formula, space group, functional, result
rhombohedral MgInB2O6, "R-3, No. 148", r²SCAN, electric field gradient V_zz at Mg -0.59 ×10²¹ V/m²; electric field gradient asymmetry η at the magnesium nucleus 0.00; Mg quadrupolar coupling constant C_Q (absolute value) 2.81 MHz; maximum magnesium nuclear quadrupole resonance (NQR) frequency 0.844 MHz; electric field gradient V_zz at In -2.95 ×10²¹ V/m²; electric field gradient asymmetry η at the indium nucleus 0.00
tetragonal GaInPd2Ca, "P4/nmm, No. 129", r²SCAN, electric field gradient V_zz at Ca 0.84 ×10²¹ V/m²; electric field gradient asymmetry η at the calcium nucleus 0.00; Ca quadrupolar coupling constant C_Q (absolute value) 0.826 MHz; maximum calcium nuclear quadrupole resonance (NQR) frequency 0.177 MHz; electric field gradient V_zz at In -3.81 ×10²¹ V/m²; electric field gradient asymmetry η at the indium nucleus 0.00